First-principles data

According to r²SCAN+rVV10, Lu2CI2 (R-3m, no. 166) has a calculated direct band gap of 1.27 eV and a calculated band gap with SOC of 0.37 eV.